Calculated properties

ZrAs2O5 (C2/c, monoclinic); PET-MAD, harmonic, on a structure that the potential relaxed and DFT didn't; wavenumber of the lowest-lying q = 0 optical phonon computed with an ML potential (negative for an unstable mode): -38 cm-1; maximum phonon frequency at Γ from a machine-learned interatomic potential (no NAC): 794 cm-1; phonon ω_min over cell-doubling q (ML potential, < 0 if imaginary): -16 cm-1; largest imaginary phonon frequency from a machine-learning potential (given as negative, 0 if none): -38 cm-1; highest phonon frequency from a machine-learned interatomic potential: 890 cm-1
Na2SbBr5 (P-1, triclinic); a learned potential, harmonic, on a structure that the potential relaxed and DFT didn't; wavenumber of the lowest-lying q = 0 optical phonon computed with an ML potential (negative for an unstable mode): 20 cm-1; maximum phonon frequency at Γ from a machine-learned interatomic potential (no NAC): 257 cm-1; phonon ω_min over cell-doubling q (ML potential, < 0 if imaginary): 10 cm-1; largest imaginary phonon frequency from a machine-learning potential (given as negative, 0 if none): 0 cm-1; highest phonon frequency from a machine-learned interatomic potential: 265 cm-1; average vibrational frequency calculated with a machine-learned force field: 108 cm-1
Lu7Pd6 (P4/mmm); a learned potential, harmonic, on a structure that the potential relaxed and DFT didn't; wavenumber of the lowest-lying q = 0 optical phonon computed with an ML potential (negative for an unstable mode): 15 cm-1; maximum phonon frequency at Γ from a machine-learned interatomic potential (no NAC): 140 cm-1; phonon ω_min over cell-doubling q (ML potential, < 0 if imaginary): -35 cm-1; largest imaginary phonon frequency from a machine-learning potential (given as negative, 0 if none): -35 cm-1; highest phonon frequency from a machine-learned interatomic potential: 142 cm-1